orthorhombic Ti$_3$MoSi$_2$ (titanium molybdenum silicide) (Fmm2, orthorhombic), +2% uniaxial strain along [010] | r²SCAN | lattice parameter a 4.930 Å | unit-cell parameter b 8.601 Å | cell length c 8.603 Å | D$_{calc}$ 5.384 g cm⁻³ | nearest-neighbor distance averaged over all atoms 2.556 Å | d$_{min}$(Ti–first shell) 2.597 Å
hexagonal TiAuIn intermetallic (P6$_3$/mmc, hexagonal) | PBEsol | lowest Γ-point phonon frequency excluding acoustic modes (imaginary reported as negative) 54.11 cm⁻¹ | phonon-limited in-plane resistivity ρ$_{ab}$ at room temperature 96.22 μΩ cm | phonon-induced electrical resistivity in the c direction at room temperature 18.48 μΩ cm | λ 0.521 | mean free path of electrons at room temperature 2.787 nm
garnet-type Co$_3$Al$_2$Si$_3$O$_{12}$ | r2SCAN+U and HSE06 | highest polar LO phonon frequency 1036 cm⁻¹
tetragonal Ca$_3$Mg$_2$In intermetallic (P4/mmm, tetragonal) | r²SCAN | real part of the dielectric function at 633 nm -7.0 | imaginary dielectric function ε$_2$(633 nm) 13
tetragonal MoNi$_2$Ir intermetallic (I$\bar{4}$m2, tetragonal), Mössbauer signal from 193Ir nuclei | r²SCAN | chemical isomer shift of Ir relative to iridium metal 1.23 mm/s
MgZrP2 (R-3m) | LDA | volume per atom 18 Å³/atom
SmRh3 (P63/mmc) | HSE06 (remark: 4f levels left out) | theoretical bandgap energy 0.0 eV
tetragonal Ba$_2$ZnGe$_2$OS$_6$ (P$\bar{4}$2$_1$m, tetragonal) | r²SCAN | powder d$_{eff}$ 1.16 pm/V | max. d$_{SHG}$ (all polarizations parallel) 1.59 pm/V | Miller's delta 0.029 pm/V
monoclinic CsZnTiCl$_6$ (cesium zinc titanium chloride) (C2, monoclinic) | HSE06 | maximum absolute site-projected moment within Ti spheres 0.83 Bohr magnetons
monoclinic AgMnO$_2$ (silver manganese oxide) (C2/m, monoclinic), +1% biaxial strain in the (100) plane | r²SCAN (remark: not the ground state) | maximum first-shell O–neighbour separation r$_{max}$ 2.254 Å | strain component in the direction normal to (100) -1.213 %
NbNiIn (F-43m), at 600 K | r²SCAN | cubic anharmonic force as a percentage of the harmonic force at classical thermal displacements 19 | % of heat-carrying phonon scattering from 4ph processes 7 | off-diagonal contribution to lattice thermal conductivity in percent 2
orthorhombic TaC$_2$H$_6$TeCl$_5$ (Cmc2$_1$, orthorhombic) | r2SCAN+rVV10 | principal EFG component V$_{zz}$ at the Ta site 14.5 ×10²¹ V/m² | tantalum electric field gradient (EFG) asymmetry parameter 0.02 | unsigned quadrupole coupling constant (QCC) of Ta 1112 MHz | highest ν$_{NQR}$(Ta) 238 MHz | principal EFG component V$_{zz}$ at the C site 2.71 ×10²¹ V/m² | carbon electric field gradient (EFG) asymmetry parameter 0.04
Sc2SbTe (R3m) | PBEsol | B$_0$ 69 GPa
MnSnTe2 (R-3m) | r2SCAN+rVV10 | elastic stiffness constant C$_{11}$ 81.5 GPa | elastic stiffness constant C$_{12}$ 28.5 GPa | elastic stiffness constant C$_{13}$ 38.5 GPa | elastic stiffness constant C$_{33}$ 80.2 GPa | elastic stiffness constant C$_{44}$ 35.7 GPa | elastic stiffness constant C$_{14}$ 11.2 GPa
Au5Sn (R32), Mo substituting for Sn, 1 in 4 | MS-B86bl (remark: doubtful: it includes the strain energy of another functional's geometry) | energy of substitution 1.8 eV
trigonal Li$_{13}$Sn$_5$ intermetallic (P$\bar{3}$m1, trigonal) | r²SCAN | G 26.1 GPa | elastic modulus 61.1 GPa | Poisson ratio 0.17 | D$_{calc}$ 3.51 g cm⁻³ | hydrostatic bulk modulus 30.8 GPa | universal anisotropic index 2.9; vs experiment: density 3.46 g/cm³
cubic La$_3$YO$_6$ (lanthanum yttrium oxide) (Ia$\bar{3}$, cubic), Mg$_{\mathrm{Y}}$ center | r2SCAN with HSE06 band edges (remark: further charges may be stable) | E(-/0) - E$_{VBM}$ 1.05 eV | E$_{CBM}$ - E(-/0) 3.47 eV
monoclinic SrBi$_2$O$_4$ (strontium bismuth oxide) (C2/m, monoclinic), Re$_{\mathrm{Bi}}$ center (site 1 of 2), 1 in 8 | ωB97X (remark: doubtful) | theoretical widest gap in the density of states around E$_F$ 5.746 eV
monoclinic CsMgPO$_4$ (P2$_1$/c, monoclinic) | r²SCAN | elastic stiffness constant C$_{44}$ 21.5 GPa | elastic stiffness constant C$_{55}$ 26.6 GPa | elastic stiffness constant C$_{66}$ 11.3 GPa | elastic stiffness constant C$_{15}$ 1.9 GPa | elastic stiffness constant C$_{25}$ 2.8 GPa | elastic stiffness constant C$_{35}$ 1.5 GPa
Ti4C2SnP (P-6m2) | PET-OMAD-S (machine-learned potential) | elastic stiffness constant C$_{44}$ 125.1 GPa | ν$_H$ 0.232 | v$_L$ (polycrystal) 7.121 km/s | shear sound speed (polycrystalline) 4.207 km/s | θ$_D$^el 584.8 K
orthorhombic perovskite SrZrO$_3$ (Pnma, orthorhombic) | RPBE | enthalpy of formation -3.1 eV/atom; vs experiment: formation enthalpy -422.6 kcal/mol (298 K)
tetragonal BaAgSeF (P4/nmm, tetragonal), Se$_{\mathrm{F}}$ center | r2SCAN with HSE06 band edges (remark: further charges may be stable) | E(-/0) - E$_{VBM}$ 0.75 eV | E$_{CBM}$ - E(-/0) 1.51 eV
orthorhombic KV$_2$SbO$_8$ (Pnma, orthorhombic), at 300 K | r²SCAN | C$_V$ per unit volume 2.08 MJ/(m³ K) | cubic anharmonic force as a percentage of the harmonic force at classical thermal displacements 14
hexagonal LaScZn$_4$ intermetallic (P6/mmm, hexagonal) | r²SCAN | lanthanum 5d occupation number per atom 2.6 | E$_F$-referenced center of mass of the occupied La 5d partial DOS -1.58 eV | lanthanum 4f occupation number per atom 0.1 | E$_F$-referenced center of mass of the occupied La 4f partial DOS -1.12 eV | scandium 3d occupation number per atom 2.2 | E$_F$-referenced center of mass of the occupied Sc 3d partial DOS -1.64 eV
CaMg6ZnO8 (P4/mmm) | r²SCAN | volume per atom 10 Å³/atom
tetragonal CaHfPd$_2$ intermetallic (P4/mmm, tetragonal) | r²SCAN | real part of the dielectric function at 633 nm -5.9 | imaginary dielectric function ε$_2$(633 nm) 8.3
monoclinic V$_2$CoPt$_8$ intermetallic (C2/m, monoclinic) | r²SCAN | μ_0M_s 0.029 T | spin polarization P at the Fermi energy -29 %
WMo3S8 (P-6m2) | r2SCAN+rVV10 | electron effective mass in the ab plane 0.60 m0 | conduction-band effective mass along c 1.6 m0
monoclinic BaLa$_2$RuO$_7$ (barium lanthanum ruthenium oxide) (P2$_1$/c, monoclinic) | r²SCAN | theoretical min. direct gap 0.16 eV
orthorhombic AlSbO$_4$ (Cmmm, orthorhombic) | r²SCAN | volume per atom 10 Å³/atom
monoclinic Pd$_5$Cu$_2$Au$_5$ intermetallic (C2/m, monoclinic) | r²SCAN | volume per atom 15 Å³/atom
PbHg4Se2Te3 (I-4m2) | r2SCAN+rVV10 | volume per atom 34 Å³/atom